At the r²SCAN level, Ir2HfSi (space group Pnma) shows a unit cell volume of 245.1 Å³ and a number of atoms in the cell of 16. At the r²SCAN level, Pd<sub>3</sub>Pt<sub>6</sub>Ag (space group P-3m1, no. 164) shows a unit cell volume of 153.3 Å³, a number of formula units Z of 1 and a volume per atom of 15.33 Å³. According to PBEsol, antiperovskite La<sub>3</sub>InC has a unit cell volume of 137.8 Å³ and a number of formula units Z of 1. At the r2SCAN+D3(BJ) level, Bi2SSeTe (space group P21/m) shows a unit cell volume of 305.6 Å³ and a number of formula units Z of 2. According to rVV10, MgSc2Te4 (space group R-3m) has a unit cell volume (hexagonal axes) of 623.4 Å³, a number of atoms in the cell of 21 and a volume per atom of 29.69 Å³. At the PBE level, ReAl<sub>6</sub> (space group Cmcm, no. 63) shows a unit cell volume (Z = 4) of 458.7 Å³. According to r²SCAN, Ce2AuN2Br (space group P4/nmm) has a unit cell volume (Z = 2) of 244.7 Å³. At the PET-OMAD-S (machine-learned potential) level, Zr<sub>4</sub>IrPt<sub>3</sub>Ga<sub>2</sub>Al<sub>2</sub> (space group Imm2, no. 44) shows a unit cell volume (Z = 2) of 402.6 Å³ and a volume per atom of 16.77 Å³. According to r²SCAN, Ca<sub>4</sub>Ir<sub>8</sub>P<sub>7</sub> (space group P2<sub>1</sub>/m, no. 11) has a unit cell volume of 639.9 Å³, a number of atoms in the cell of 38 and a volume per atom of 16.84 Å³. At the optB88-vdW level, graphite (C) (space group P6<sub>3</sub>/mmc, no. 194) shows a unit cell volume (4 atoms) of 35.20 Å³ and a volume per atom of 8.799 Å³. At the BEEF-vdW level, HfSe (space group P4/nmm) shows a unit cell volume (4 atoms) of 83.49 Å³ and a volume per atom of 20.87 Å³. According to r²SCAN, cubic Laves phase LuCo2 (space group Fd-3m) has a unit cell volume (24 atoms) of 350.9 Å³. According to PBEsol, GaAl<sub>2</sub>BAs<sub>4</sub> (space group Pm, no. 6) has a unit cell volume of 161.8 Å³ and a number of formula units Z of 1. According to SOGGA, Sr<sub>3</sub>CaBr<sub>8</sub> (space group I4/mmm, no. 139) has a unit cell volume of 755.0 Å³ and a number of formula units Z of 2. According to r2SCAN+rVV10, RbCrSnTe<sub>3</sub> (space group P2<sub>1</sub>/m, no. 11) has a unit cell volume (Z = 2) of 402.4 Å³. According to r²SCAN, NbNi<sub>2</sub>Zn<sub>3</sub> (space group P4/mmm, no. 123) has a unit cell volume of 77.94 Å³ and a number of formula units Z of 1. According to HSE06, Li2Fe4O7 (space group P21) has a unit cell volume (26 atoms) of 324.5 Å³ and a volume per atom of 12.48 Å³. According to r2SCAN+U, gillespite II (BaFeSi<sub>4</sub>O<sub>10</sub>) has a unit cell volume of 453.4 Å³ and a number of formula units Z of 2. At the PBE level, Co<sub>2</sub>NiSi<sub>6</sub> (space group Fmmm, no. 69) shows a unit cell volume of 468.6 Å³ and a number of formula units Z of 4. At the PBE level, FeMnB<sub>2</sub> (space group Amm2, no. 38) shows a unit cell volume of 65.44 Å³ and a number of formula units Z of 2. According to r²SCAN, Mg6Ni3Cu (space group R32) has a unit cell volume (hexagonal axes, Z = 6) of 934.8 Å³ and a volume per atom of 15.58 Å³. At the BLYP level, Mg4PtCu (space group I422) shows a unit cell volume (12 atoms) of 231.2 Å³. According to LDA, Mg<sub>2</sub>TiGeO<sub>6</sub> (space group R3, no. 146) has a unit cell volume (hexagonal axes) of 291.5 Å³, a number of formula units Z of 3 and a volume per atom of 9.717 Å³. According to GFN1-xTB (tight binding), SnSi15 (space group Amm2) has a unit cell volume of 718.8 Å³ and a number of formula units Z of 2.